DFT results

We ran Meep, on PBEsol on V₃GeN in Cmcm, #63 (gap: HSE06, wavelength: 365, period: 100, width: 30, height: 150) and found that its WGP extinction ratio at 365 nm is 29.2 dB and its transmittance of the wire-grid polariser at a wavelength of 365 nm is 65 %. When Sc3Ni6In2 in Im-3m is calculated with r²SCAN, the Sc-3d N(EF) per eV per Sc atom is 0.60, the Ni-3d N(EF) per eV per Ni atom is 0.45, the In-5s N(EF) per eV per In atom is 0.020 and the In-5p N(EF) per eV per In atom is 0.50. We ran r²SCAN on HgCd3S4 in R3m (on the lattice of HgZn3S4) and found that its ⟨dNN⟩ is 2.383 Å and its average distance from the Cd site to its 4 nearest neighbors is 2.385 Å. When Na3InCr2O6 in C2/m is calculated with r2SCAN+U, the energy above the convex hull is 32 meV/atom and the D_calc is 4.85 g/cm³.